DFT-r2SCAN run on CaPt7Sb2P2 (I4/mmm) finished: absolute value of the nuclear quadrupole coupling constant of antimony = 172 MHz, highest zero-field quadrupole resonance frequency of the Sb nuclei = 51.5 MHz, electric field gradient Vzz at P = -2.86 ×10²¹ V/m², EFG asymmetry parameter η at the P site = 0.00
DFT-r2SCAN run on NaBiHgF6 (P3) finished: absolute value of the nuclear quadrupole coupling constant of bismuth = 35.0 MHz, highest zero-field quadrupole resonance frequency of the Bi nuclei = 5.83 MHz
DFT-r2SCAN run on tetragonal VMnAl (I4mm, No. 107) finished: absolute value of the nuclear quadrupole coupling constant of manganese = 8.87 MHz, highest zero-field quadrupole resonance frequency of the Mn nuclei = 2.66 MHz, electric field gradient Vzz at Al = -0.92 ×10²¹ V/m², EFG asymmetry parameter η at the Al site = 0.00, absolute value of the nuclear quadrupole coupling constant of aluminum = 3.25 MHz, highest zero-field quadrupole resonance frequency of the Al nuclei = 0.974 MHz
r2SCAN+rVV10 run on orthorhombic TaBr₂Cl₂ (Immm, No. 71) finished: absolute value of the nuclear quadrupole coupling constant of chlorine = 10.2 MHz, highest zero-field quadrupole resonance frequency of the Cl nuclei = 5.13 MHz
r2SCAN+U+rVV10 run on rhombohedral Li₂CaMnI₆ (R3, No. 146) finished: absolute value of the nuclear quadrupole coupling constant of manganese = 0.065 MHz, highest zero-field quadrupole resonance frequency of the Mn nuclei = 0.019 MHz
DFT-r2SCAN run on monoclinic Ti₃NbGa (P2₁/m, No. 11) finished: absolute value of the nuclear quadrupole coupling constant of gallium = 9.02 MHz, highest zero-field quadrupole resonance frequency of the Ga nuclei = 4.91 MHz
DFT-r2SCAN run on tetragonal BaIr₂GaGe (P4/nmm, No. 129) finished: absolute value of the nuclear quadrupole coupling constant of gallium = 0.194 MHz, highest zero-field quadrupole resonance frequency of the Ga nuclei = 0.097 MHz, electric field gradient Vzz at Ge = -2.20 ×10²¹ V/m², EFG asymmetry parameter η at the Ge site = 0.00, absolute value of the nuclear quadrupole coupling constant of germanium = 10.4 MHz, highest zero-field quadrupole resonance frequency of the Ge nuclei = 1.74 MHz
DFT-r2SCAN run on V4CoIr3 (I4/mmm) finished: absolute value of the nuclear quadrupole coupling constant of cobalt = 14.9 MHz, highest zero-field quadrupole resonance frequency of the Co nuclei = 3.13 MHz
DFT-r2SCAN run on MgZrCoRh (P4mm) finished: absolute value of the nuclear quadrupole coupling constant of zirconium = 9.84 MHz, highest zero-field quadrupole resonance frequency of the Zr nuclei = 2.95 MHz, electric field gradient Vzz at Co = -1.55 ×10²¹ V/m², EFG asymmetry parameter η at the Co site = 0.00, absolute value of the nuclear quadrupole coupling constant of cobalt = 15.8 MHz, highest zero-field quadrupole resonance frequency of the Co nuclei = 3.38 MHz
DFT-r2SCAN run on hexagonal ZrPdCuAl (P6₃mc, No. 186) finished: absolute value of the nuclear quadrupole coupling constant of palladium = 0.927 MHz, highest zero-field quadrupole resonance frequency of the Pd nuclei = 0.278 MHz, electric field gradient Vzz at Cu = -0.12 ×10²¹ V/m², EFG asymmetry parameter η at the Cu site = 0.00, absolute value of the nuclear quadrupole coupling constant of copper = 0.623 MHz, highest zero-field quadrupole resonance frequency of the Cu nuclei = 0.312 MHz
DFT-r2SCAN run on tetragonal Zr₂Ru₃Al (P4/mmm, No. 123) finished: absolute value of the nuclear quadrupole coupling constant of aluminum = 4.21 MHz, highest zero-field quadrupole resonance frequency of the Al nuclei = 1.26 MHz
DFT-r2SCAN run on CrMnRh4Al2 (P4/mmm) finished: absolute value of the nuclear quadrupole coupling constant of manganese = 2.21 MHz, highest zero-field quadrupole resonance frequency of the Mn nuclei = 0.663 MHz, electric field gradient Vzz at Rh = 2.64 ×10²¹ V/m², EFG asymmetry parameter η at the Rh site = 0.71
DFT-r2SCAN run on La2RuPt3Ga4 (P-4m2) finished: absolute value of the nuclear quadrupole coupling constant of ruthenium = 74.3 MHz, highest zero-field quadrupole resonance frequency of the Ru nuclei = 22.3 MHz
DFT-r2SCAN run on orthorhombic ZrMoP (Pnma, No. 62) finished: absolute value of the nuclear quadrupole coupling constant of molybdenum = 2.41 MHz, highest zero-field quadrupole resonance frequency of the Mo nuclei = 0.644 MHz, electric field gradient Vzz at P = -1.70 ×10²¹ V/m², EFG asymmetry parameter η at the P site = 0.78
DFT-r2SCAN run on Cu2GaAlSe4 (I-42m) finished: absolute value of the nuclear quadrupole coupling constant of gallium = 4.78 MHz, highest zero-field quadrupole resonance frequency of the Ga nuclei = 2.39 MHz, electric field gradient Vzz at Al = 0.32 ×10²¹ V/m², EFG asymmetry parameter η at the Al site = 0.00, absolute value of the nuclear quadrupole coupling constant of aluminum = 1.15 MHz, highest zero-field quadrupole resonance frequency of the Al nuclei = 0.345 MHz
DFT-r2SCAN run on rhombohedral Ba₂SrWO₆ (R3̄, No. 148) finished: absolute value of the nuclear quadrupole coupling constant of strontium = 25.5 MHz, highest zero-field quadrupole resonance frequency of the Sr nuclei = 4.25 MHz, electric field gradient Vzz at W = 1.01 ×10²¹ V/m², EFG asymmetry parameter η at the W site = 0.00, electric field gradient Vzz at O = -0.73 ×10²¹ V/m², EFG asymmetry parameter η at the O site = 0.82
r2SCAN+rVV10 run on monoclinic KScGeTe₃ (P2₁/m, No. 11) finished: absolute value of the nuclear quadrupole coupling constant of scandium = 3.97 MHz, highest zero-field quadrupole resonance frequency of the Sc nuclei = 0.820 MHz, electric field gradient Vzz at Ge = -5.54 ×10²¹ V/m², EFG asymmetry parameter η at the Ge site = 0.48, absolute value of the nuclear quadrupole coupling constant of germanium = 26.3 MHz, highest zero-field quadrupole resonance frequency of the Ge nuclei = 4.29 MHz
r2SCAN+rVV10 run on orthorhombic Y₅NiSb₂ (Pnma, No. 62) finished: absolute value of the nuclear quadrupole coupling constant of antimony = 75.1 MHz, highest zero-field quadrupole resonance frequency of the Sb nuclei = 20.6 MHz
r2SCAN+U+rVV10 run on monoclinic InCrF₆ (C2/m, No. 12) finished: absolute value of the nuclear quadrupole coupling constant of chromium = 4.58 MHz, highest zero-field quadrupole resonance frequency of the Cr nuclei = 2.30 MHz
DFT-r2SCAN run on tetragonal Hf₂IrIn (P4/mmm, No. 123) finished: absolute value of the nuclear quadrupole coupling constant of indium = 236 MHz, highest zero-field quadrupole resonance frequency of the In nuclei = 39.4 MHz
r2SCAN+rVV10 run on trigonal RbZnScCl₆ (P3̄1c, No. 163) finished: absolute value of the nuclear quadrupole coupling constant of zinc = 0.700 MHz, highest zero-field quadrupole resonance frequency of the Zn nuclei = 0.210 MHz, electric field gradient Vzz at Sc = 0.111 ×10²¹ V/m², EFG asymmetry parameter η at the Sc site = 0.00, absolute value of the nuclear quadrupole coupling constant of scandium = 0.592 MHz, highest zero-field quadrupole resonance frequency of the Sc nuclei = 0.127 MHz
r2SCAN+rVV10 run on RbLiLaBr5 (C2/c) finished: absolute value of the nuclear quadrupole coupling constant of lithium = 0.027 MHz, highest zero-field quadrupole resonance frequency of the Li nuclei = 0.015 MHz, electric field gradient Vzz at La = 4.68 ×10²¹ V/m², EFG asymmetry parameter η at the La site = 0.64, absolute value of the nuclear quadrupole coupling constant of lanthanum = 23.3 MHz, highest zero-field quadrupole resonance frequency of the La nuclei = 4.77 MHz
DFT-r2SCAN run on rhombohedral CaBiGa₂O₆ (R3, No. 146) finished: absolute value of the nuclear quadrupole coupling constant of bismuth = 55.6 MHz, highest zero-field quadrupole resonance frequency of the Bi nuclei = 9.26 MHz
r2SCAN+rVV10 run on tetragonal CaGaBi₂ (P4/mmm, No. 123) finished: absolute value of the nuclear quadrupole coupling constant of gallium = 9.92 MHz, highest zero-field quadrupole resonance frequency of the Ga nuclei = 4.96 MHz, electric field gradient Vzz at Bi = 53.8 ×10²¹ V/m², EFG asymmetry parameter η at the Bi site = 0.71, absolute value of the nuclear quadrupole coupling constant of bismuth = 549 MHz, highest zero-field quadrupole resonance frequency of the Bi nuclei = 87.7 MHz